| Formula | Symmetry | Functional | Conventional cell volume (Z = 4) [Å³] |
|---|---|---|---|
| Ti2MoZn | Fm-3m | DFT (r2SCAN) | 247.6 |